orthorhombic CuSbTe2 (Pnma) by r²SCAN+rVV10 -> magnetic moment 0.00 μB per formula unit
rhombohedral NaRhSnBr6 (R3) by vdW-DF-cx -> magnetic moment 0.00 μB per formula unit
rhombohedral TlTiTe2 (R3m) by r²SCAN+rVV10 (remark: the magnetic order is undecided) -> magnetic moment 0.95 μB per formula unit
monoclinic PbU2O4Cl4 (P2/m) by r²SCAN+rVV10 -> magnetic moment 0.00 μB per formula unit
triclinic MnSnSe4 (P-1) by DFT-HSE06 (remark: another spin order may be lower) -> magnetic moment 3.00 μB per formula unit
orthorhombic NbSeF2 (Cmmm) by r²SCAN+rVV10 -> magnetic moment 0.00 μB per formula unit
monoclinic Ta2WO7 (P21) by r²SCAN+rVV10 -> magnetic moment 0.00 μB per formula unit
orthorhombic ScSiH (Cmcm) by DFT-r2SCAN -> magnetic moment 0.00 μB per formula unit
tetragonal Co3FeAl4 (P4/mmm) by DFT-r2SCAN -> magnetic moment 0.37 μB per formula unit
cubic CoPd7 (Fm-3m) by TM (remark: doubtful) -> magnetic moment 4.33 μB per formula unit
SrGa2As2 (P2/m) by DFT-r2SCAN -> magnetic moment 0.00 μB per formula unit
rhombohedral Ba2CuO2Cl (R3m) by r²SCAN+rVV10 -> magnetic moment 0.00 μB per formula unit
orthorhombic TaRuSi (Ima2) by DFT-PBE -> magnetic moment 0.00 μB per formula unit
Cs2KBi (P63/mmc) by r²SCAN+rVV10 -> magnetic moment 0.00 μB per formula unit
monoclinic RbBiCuCl6 (C2) by r²SCAN+U+rVV10 -> magnetic moment 1.00 μB per formula unit
cubic CaTh3N4 (Pm-3m) by r²SCAN+rVV10 -> magnetic moment 0.00 μB per formula unit
trigonal In3NbO6 (P312) by DFT-r2SCAN -> magnetic moment 0.00 μB per formula unit
tetragonal MgHgSn2S4 (I-42m) by DFT-r2SCAN -> magnetic moment 0.00 μB per formula unit
hexagonal Ba3TiTe5 (P63/mcm) by DFT-PBE -> magnetic moment 0.00 μB per formula unit
trigonal K3Li5Bi2 (P-3m1) by r²SCAN+rVV10 (remark: the magnetic order is undecided) -> magnetic moment 0.55 μB per formula unit
Rh2HfIn (Fm-3m) by DFT-r2SCAN (remark: the magnetic order is undecided) -> magnetic moment 0.49 μB per formula unit
orthorhombic Ba3GeO4 (Pmn21) by DFT-r2SCAN -> magnetic moment 0.00 μB per formula unit
hexagonal CrPt5 (P-62m) by r²SCAN-L (remark: other calculations of this phase find no net moment) -> magnetic moment 2.74 μB per formula unit
tetragonal BaTlInGa2 (I-4m2) by DFT-PBEsol -> magnetic moment 0.00 μB per formula unit